{"formula": "Ti5AuN2", "sg": "Cmmm", "xc": "r2SCAN", "unit cell volume (Z = 2) [Å³]": 214.2, "volume per atom [Å³]": 13.39}